First-principles data

monoclinic Ag2HgGeS2Se2 (space group C2, No. 5)
functional: mBJ
calculated band gap: 0.92 eV

orthorhombic TiAtCl2 (space group Amm2, No. 38)
functional: r²SCAN+U+rVV10
mean electron mass: 8.50 m_e

orthorhombic strontium zinc phosphide (Sr2ZnP2) (space group Ibam, No. 72)
functional: r²SCAN+rVV10
bulk over shear modulus: 1.79
longitudinal sound speed: 4.91 km/s
transverse sound speed: 2.78 km/s
mean sound speed: 3.09 km/s
Debye temperature: 316 K
minimum lattice thermal conductivity: 0.69 W/(m K)

Ca-Pd-Ag compound Ca6Pd5Ag, slab cut parallel to the (010) plane, ≈15-Å-thick layer, film plane {110} in the underlying cubic frame
functional: HSE06
work function: 2.82 eV

cubic plutonium boride (PuB6) (space group Pm-3m, No. 221)
functional: r2SCAN
unscreened plasma energy of free electrons: 1.38 eV
lowest plasmon: 18.42 eV
sunlight absorbed by an opaque piece: 59 %
daylight through a 10 nm film: 48 %
mean interband ε2 from 800 to 2500 nm: 19

hexagonal calcium gallium arsenide (CaGa2As2) (space group P6_3/mmc, No. 194), Te_As, under the most favorable growth conditions for the defect
functional: r²SCAN with HSE06 band edges
remark: further charges may be stable
formation energy with Fermi level in mid gap: 1.82 eV

LT-TiPtGe
functional: HSE06
calculated band gap: 1.64 eV

TiFeOs2 (space group Fm-3m)
functional: r2SCAN
net moment: 1.01 μB/atom

cubic zirconium tin fluoride (ZrSnF6) (space group Fm-3m, No. 225)
functional: r2SCAN
field gradient Vzz (Zr): 0.00 ×10²¹ V/m²
field gradient Vzz (Sn): 0.00 ×10²¹ V/m²
field gradient Vzz (F): 5.48 ×10²¹ V/m²
field gradient's asymmetry (F): 0.00

La2YSc (space group C2/m)
functional: r2SCAN
elastic constant (C44): 29.7 GPa
elastic constant (C55): 27.1 GPa
elastic constant (C66): 18.6 GPa
elastic constant (C15): 2.7 GPa
elastic constant (C25): 10.1 GPa
elastic constant (C35): -13.0 GPa

hexagonal silver vanadium sulfide (AgVS2) (space group P6_3/mmc, No. 194)
functional: r2SCAN
field gradient Vzz (Ag): -18.4 ×10²¹ V/m²
field gradient's asymmetry (Ag): 0.00
field gradient Vzz (V): -3.77 ×10²¹ V/m²
field gradient's asymmetry (V): 0.58
quadrupole coupling size (V): 4.74 MHz
highest NQR line (V): 0.979 MHz

orthorhombic Y-Zn-Ga compound YZnGa (space group Imm2, No. 44)
functional: PBEsol
density: 6.419 g/cm³
mean distance to the nearest neighbour: 2.690 Å
lattice constant a: 4.356 Å
lattice constant b: 7.085 Å
lattice constant c: 7.511 Å
shortest distance from Ga to another atom: 2.527 Å

orthorhombic Zr-Mn-Fe-Al compound Zr2Mn2FeAl(011) (space group Cmcm, No. 63)
functional: r2SCAN
surface energy: 1.96 J/m2

TiC(100)/LaVO4(011) interface
functional: r²SCAN+rVV10
remark: this method failed a lab check: work of separation
work of separation: 0.69 J/m²

rhombohedral hafnium sulfide (HfS2) (space group R-3m, No. 166), at 0.5 GPa
functional: r²SCAN+D3(BJ)
lowest optical phonon at the zone centre (negative if imaginary): 159.5 cm⁻¹

In3Ge (space group I4/mmm)
functional: PBEsol
remark: without LO-TO splitting
top optical phonon: 122 cm-1

GeAs2O4 (space group P21/c), O vacancy, site 4e at 0.46 0.11 0.75
functional: DD-RSH-CAM
remark: further charges may be stable
transition level above valence band (+2/0): 1.60 eV
transition level below conduction band (+2/0): 3.40 eV

orthorhombic Zr-Ir-Zn compound Zr5Ir6Zn (space group Immm, No. 71)
functional: r2SCAN
reflectance (450 nm): 47 %
reflectance (550 nm): 53 %
reflectance (633 nm): 56 %
reflectance (650 nm): 56 %

SrBiO3 (space group C2/m)
functional: r2SCAN
bulk modulus: 122 GPa

CaLaAsS (space group R3m)
functional: r²SCAN and r²SCAN+rVV10
remark: signs depend on the cell's orientation
Pockels coefficient (r33): -4.60 pm/V
Pockels coefficient (r13): -2.28 pm/V
Pockels coefficient (r22): -0.84 pm/V
Pockels coefficient (r51): -0.38 pm/V

wurtzite BeO
functional: HSE06+BSE
binding energy of the lowest direct exciton: 0.661 eV
energy of the lowest bright exciton: 8.925 eV
refractive index at 589 nm with excitons: 1.789
experimental value: exciton binding energy = 175 meV (wurtzite), refractive index = 1.72 (hexagonal, at 589 nm)

Ni3Pd5Ag (space group I4mm), double counting: fixed, bands: pbesol, kelvin: 600
functional: PBEsol+DMFT at 600 K with a fixed double counting, paramagnetic
paramagnet's gap by DMFT: 0.0 eV
paramagnet's largest lasting local moment along one axis by DMFT: 0.72 μB
largest instantaneous local moment along one axis by DMFT: 1.07 μB

monoclinic rubidium bismuth plutonium selenide (Rb2BiPuSe4) (space group P2/m, No. 10)
functional: r²SCAN+rVV10
electron mass (along b): 2.9 m_e

CuGePS (space group R3m)
functional: PBEsol+D3(BJ)
density of states within about 0.4 eV of the Fermi level: 0.122 states/eV per atom